Task: estimate the r2SCAN meta-GGA result for Cu3Pt4O12 (copper platinum oxide) (Im-3).
Answer: total spin moment 0.00 μB/formula unit

Task: estimate the DFT (PBE) result for Co4Ni2PtCu5 intermetallic (Pmm2) (remark: another spin order may be lower).
Answer: total spin moment 7.95 μB/formula unit

Q: What does DFT (PBE) give for MnIrSi (Pnma) (remark: other calculations of this phase find no net moment)?
A: The total spin moment is 3.50 μB/formula unit.

Q: What does r²SCAN+rVV10 give for Tl6SBr4 (P4/mnc)?
A: The total spin moment is 0.00 μB/formula unit.

Q: What does HSE06 hybrid DFT give for Co2Ag2Cu (C2/m) (remark: another spin order may be lower)?
A: The total spin moment is 3.99 μB/formula unit.

Q: What does DFT (PBEsol) give for Zr2CoAs2 (zirconium cobalt arsenide) (P63/mmc) (remark: other calculations of this phase find no net moment)?
A: The total spin moment is 0.56 μB/formula unit.

Q: What does r2SCAN meta-GGA give for MnCo2 intermetallic (I4/mmm)?
A: The total spin moment is 6.95 μB/formula unit.

Q: What does rev-vdW-DF2 give for ScFe2GeC (Cmcm) (remark: other calculations of this phase find no net moment)?
A: The total spin moment is 1.44 μB/formula unit.

Task: estimate the r²SCAN+U result for CsK2PuF6 (R3).
Answer: total spin moment 5.0 μB/formula unit

Q: What does r²SCAN+rVV10 give for Th2Ag intermetallic (I4/mcm)?
A: The total spin moment is 0.00 μB/formula unit.

Q: What does r2SCAN meta-GGA give for Y2Rh3Al9 intermetallic (Cmcm)?
A: The total spin moment is 0.00 μB/formula unit.

Q: What does r2SCAN meta-GGA give for Zr3SnO8 (zirconium tin oxide) (P1)?
A: The total spin moment is 0.00 μB/formula unit.

Task: estimate the r²SCAN+rVV10 result for GeO2 (Pbca).
Answer: total spin moment 0.00 μB/formula unit

Q: What does r2SCAN meta-GGA give for Ag4CrNi3O8 (silver chromium nickel oxide) (R-3m) (remark: another spin order may be lower)?
A: The total spin moment is 6.00 μB/formula unit.

Task: estimate the vdW-DF-cx result for PrBi2O4Cl (P4/mmm) (remark: 4f moments left out).
Answer: total spin moment 0.00 μB/formula unit

Task: estimate the r2SCAN meta-GGA result for V2BP (P63/mmc).
Answer: total spin moment 0.00 μB/formula unit

Task: estimate the r2SCAN meta-GGA result for CoNbO4 (cobalt niobium oxide) (I41md).
Answer: total spin moment 0.00 μB/formula unit

Q: What does DFT (PBEsol) give for Pd6AuZn intermetallic (Fm-3m)?
A: The total spin moment is 0.00 μB/formula unit.

Task: estimate the r²SCAN+U result for BaNp2F8 (C2/m).
Answer: total spin moment 0.00 μB/formula unit

Task: estimate the r2SCAN meta-GGA result for Y6Ga2Al (Immm).
Answer: total spin moment 0.00 μB/formula unit

Task: estimate the r2SCAN meta-GGA result for HfMnNiZn2Ge4 (P-4m2).
Answer: total spin moment 0.00 μB/formula unit

Task: estimate the HSE06 hybrid DFT result for MnO2 (I4/m).
Answer: total spin moment 0.00 μB/formula unit

Q: What does r2SCAN meta-GGA give for Mn3Co intermetallic (P42/mnm)?
A: The total spin moment is 0.00 μB/formula unit.

Q: What does r2SCAN meta-GGA give for Co5Pt intermetallic (P-62m)?
A: The total spin moment is 9.52 μB/formula unit.

Q: What does r2SCAN meta-GGA give for Ca2Co2Cu intermetallic (Immm) (remark: doubtful: the cell isn't fully relaxed; another spin order may be lower)?
A: The total spin moment is 3.01 μB/formula unit.

Q: What does r2SCAN meta-GGA give for BaMg2F6 (P63/mcm)?
A: The total spin moment is 0.00 μB/formula unit.

Q: What does DFT (PBEsol) give for DyAl3 intermetallic (Pm-3m) (remark: other calculations of this phase find no net moment)?
A: The total spin moment is 4.68 μB/formula unit.

Task: estimate the r2SCAN meta-GGA result for TcMn4Os5 intermetallic (P4/mmm).
Answer: total spin moment 0.00 μB/formula unit

Task: estimate the r2SCAN meta-GGA result for NiZnGe (nickel zinc germanide) (Cmce).
Answer: total spin moment 0.00 μB/formula unit

Q: What does r²SCAN+rVV10 give for AgAlS2 (silver aluminum sulfide) (P3m1)?
A: The total spin moment is 0.00 μB/formula unit.

Q: What does r2SCAN meta-GGA give for Ag2HgSiSeS3 (Cm)?
A: The total spin moment is 0.00 μB/formula unit.

Q: What does r²SCAN+rVV10 give for Ni2Co7 intermetallic (Immm) (remark: another spin order may be lower)?
A: The total spin moment is 14.29 μB/formula unit.